tetragonal lanthanum aluminum germanide (I41md, no. 109); r2SCAN+rVV10; total magnetic moment per formula unit 0.00 μB
Zr9O2N4 (P-3c1); r²SCAN; net magnetic moment 0.00 μB/formula unit
V-phase Ni4Ti4Si7; r²SCAN; net magnetic moment 0.00 μB per formula unit
monoclinic AuBiSe2 (P2/m, no. 10); r2SCAN+rVV10; magnetic moment 0.00 μB/formula unit
tetragonal NiTl2Cl5 (P4/mmm, no. 123); r2SCAN+U+rVV10; magnetic moment per formula unit 0.00 μB
orthorhombic Ni4CoPt (Pmmm, no. 47); SCAN+rVV10 (remark: another spin order may be lower); net magnetic moment 5.27 μB per formula unit
LaNiZn4 (P-6m2); r²SCAN; total magnetic moment per formula unit 0.00 μB
tetragonal Pd2Fe5MnTi8 (I4/mmm, no. 139); BEEF-vdW; net moment per formula unit 0.34 μB